Computed values

## rhombohedral Sb2Te3 (R-3m)
r2SCANh results
calculated bandgap: 0.84 eV
lab value: band gap 0.3 eV (tetradymite, 298 K)

## V4Rh5Sb5 (I-4)
r2SCAN results
effective mass of conduction electrons within the a–b plane: 1.9 mₑ
me* along c: 0.73 mₑ

## Mo2HfTaC2N2 (C2/m)
HSE06 results
calculated bandgap: 0.00 eV

## B2O3-II
r2SCAN results
largest phonon frequency in the Brillouin zone: 1537 cm⁻¹
highest Γ-point LO phonon wavenumber: 1537 cm⁻¹
centroid of the phonon DOS: 726 cm⁻¹
ΘD from the first moment of the phonon DOS: 1392 K
largest gap in the phonon spectrum: 0 cm⁻¹
zero-point energy: 135.0 meV per atom
lab value: B2O3 (amorphous): Debye temperature 271 K (from elastic constants, low-temperature limit)

## LiCoRuF6 (P-31c)
r2SCAN+U results
average electron effective mass: 17.00 mₑ

## HfCl4 (P2/c), evaluated at temperature T = 300 K
r2SCAN+rVV10 results
frequency below which phonons contribute 50% of κL in 100 nm grains: 28 cm⁻¹
frequency below which phonons contribute 90% of κL in 100 nm grains: 120 cm⁻¹

## Sc2S3 (C2/m), Sc vacancy, site 2d at 0 0.5 0.5, in the growth that favours it most
r2SCAN with HSE06 band edges results
ΔEf(q = +1) with the Fermi energy at the VBM: 2.03 eV
ΔEf(q = 0) with the Fermi energy at the VBM: 2.96 eV
ΔEf(q = -1) with the Fermi energy at the VBM: 3.39 eV
ΔEf(q = -3) with the Fermi energy at the VBM: 4.80 eV

## La2Rh2Ag (P2/m), -2.4% biaxial strain in the (001) plane
HSE12s results
calculated bandgap: 0.00 eV

## CeBi2O4Br (P4/mmm)
r2SCAN+U results
E_f: -2.20 eV per atom

## Ba3Pd4As4 (C2/m)
r2SCAN results
wavelength at the reflectance minimum: 450 nm
dip reflectance: 29 %

## CrNiRhIr (Pmm2)
r2SCAN results
resistivity × MFP, worst axis: 7.53 ×10⁻¹⁶ Ω m²
spin polarization of the current: 28 %

## Sc3SiO (Pm-3m)
PBEsol results
bulk modulus B: 122 GPa

## La5SnBi4 (I4/m)
r2SCAN+rVV10 results
shear elastic modulus: 23.9 GPa
elastic modulus: 62.3 GPa
lateral contraction ratio ν: 0.30
crystallographic density Dx: 7.59 g/cc
bulk modulus: 52.3 GPa
universal anisotropy factor AU: 2.8

## Fe2CoNiPd4P4 (I-42m)
PET-OMat-S (machine-learned potential) results
polycrystalline transverse sound velocity: 2.591 km/s
Debye temperature from elastic constants: 371.6 K

## C14H10O5 (P-1)
r2SCAN+rVV10 results
number of 2p electrons per carbon atom in filled states: 2.6
normalized first moment of the occupied C 2p projected density of states about the VBM: -5.58 eV
number of 1s electrons per hydrogen atom in filled states: 0.6
normalized first moment of the occupied H 1s projected density of states about the VBM: -6.40 eV
number of 2p electrons per oxygen atom in filled states: 4.4
normalized first moment of the occupied O 2p projected density of states about the VBM: -5.07 eV

## ordered Mg0.75Zn0.25Se (P-43m), Al_Zn defect, at the chemical potential limit most favorable to the defect
r2SCAN+rVV10 with HSE06 band edges results
ΔEf(q = +1) with the Fermi energy at the VBM: -2.06 eV
ΔEf(q = 0) with the Fermi energy at the VBM: 1.14 eV
ΔEf(q = -1) with the Fermi energy at the VBM: 4.70 eV

## L10-ordered MnIr
r2SCAN results
rms atomic displacement of manganese per Cartesian direction at 298 K: 0.059 Å
rms atomic displacement of iridium per Cartesian direction at 298 K: 0.054 Å

## Ba2CaAlSn2 (Ibam)
r2SCAN results
volume-normalized absorption cross section of a small nanosphere in water (400–700 nm): 13 μm²/μm³
volume-normalized absorption cross section of a small nanosphere in water (700–1350 nm): 4.9 μm²/μm³

## Gd2CuO4 (I4/mmm)
r2SCAN results
E_f: -2.88 eV per atom

## GeO2, neutral O vacancy, rutile, charge 0
r2SCAN results
remark: this method missed its lab check
energy of formation taking half the total energy of an isolated O2 molecule as the reference: 5.04 eV

## PtIrTe4 (P2/m)
r2SCAN+rVV10 results
remark: metallic, and in good metals electrons carry most of the heat
ratio of bulk to shear moduli (K/G): 1.70
longitudinal wave velocity: 3.30 km/s
transverse wave speed cT: 1.89 km/s
average speed of sound: 2.10 km/s
Debye temperature TD: 215 K
minimal lattice thermal conductivity (k_min): 0.47 W/(m·K)

## NbIr (Pmma), Ta_Nb defect (site 1 of 2), 1/12 substitution
r2SCAN results
substitutional energy: -0.12 eV

## Tm(SO4)(OH) (P21/c), evaluated at temperature T = 600 K
r2SCAN results
κph ∥ a: 1.2 W/(m·K)
κL,c: 1.3 W/(m·K)

## Ce2Ir3PdSi4 (P-4m2), external pressure of 10 GPa
PBEsol results
(V − V0)/V0: -5.022 %

## P3221 SiO2(10-10) on Cmc21 Si2N2O(110)
r2SCAN+rVV10 results
minimum atom–atom distance between film and substrate: 1.62 Å

## Li4RuIrO6 (C2)
r2SCAN results
energy above the convex hull: 17 meV per atom
cohesive energy: 4.70 eV per atom
crystallographic density Dx: 6.47 g/cc
DFT+SOC formation energy: -1.644 eV per atom

## CsUCl5 (C2/c)
r2SCAN+U results
energy above the convex hull: 37 meV per atom
crystallographic density Dx: 3.71 g/cc

## Cr2Ni6Rh (Fmmm)
r2SCAN results
average QTAIM charge of Cr: 0.77 e
average QTAIM charge of Ni: -0.16 e
average QTAIM charge of Rh: -0.59 e

## HfPt2Se4Te2 (P-3m1), lattice parameters set to TiPt2Se4Te2 values
rVV10 results
remark: doubtful
density of electronic states g(E) within roughly 0.2 eV on either side of the Fermi level: 0.266 states/eV per atom

## TaNbNi (Fddd)
r2SCAN results
bandwidth of hyperbolic dispersion: 0.00 eV
mean interband ε″ (800–2500 nm): 63

## C9H12N2O2S (P21)
r2SCAN+rVV10 results
number of 2p electrons per nitrogen atom in filled states: 3.9
normalized first moment of the occupied N 2p projected density of states about the VBM: -4.61 eV
number of 3p electrons per sulfur atom in filled states: 1.4
normalized first moment of the occupied S 3p projected density of states about the VBM: -7.38 eV

## C26H16Te2 (P21/c)
vdW-DF2 results
calculated bandgap: 1.96 eV